C38H38O2 in No. 2 was studied in r2SCAN, where its r2SCAN gap without the coupling equals 1.46 eV.

AgHfF6 in No. 225 was studied in HSE06, where its theoretical least direct gap equals 2.49 eV and its theoretical band gap with spin-orbit coupling equals 2.25 eV.

AgSbBr6 in No. 84 was studied in r2SCAN+rVV10, where its energy above hull equals 0.0 meV/atom, its cohesive energy equals 2.32 eV/atom, its density equals 4.97 g/cm³ and its formation energy with spin-orbit coupling equals -0.457 eV/atom.

A Sc substitutional on Ti in TiVAl2 in No. 123 (1 in 9) was studied in r2SCAN, where its lattice constant a equals 2.742 Å, its lattice constant c equals 8.075 Å, its mean distance from the doped site to its 12 nearest neighbours equals 2.859 Å and its change in volume per atom equals 1.015 %.

Within GW (G₀W₀@r2SCAN), SrGeF6 in R-3 is found to have a theoretical band gap of 11.55 eV.

A Zn vacancy in InGaZnO4 in No. 10 (an ordered alloy) was studied in r2SCAN (remark: the host may rearrange around v_Zn(+1); a lower state of v_Zn(+1) may be missing), where its transition level above valence band (+1/-2) equals 0.21 eV.

Within r2SCAN, BaMn3Ge2 in P63/mmc is found to have a volume of 21.5 Å³ per atom.

Co4NiGa5 in No. 123 was studied in r2SCAN, where its volume equals 11.7 Å³ per atom.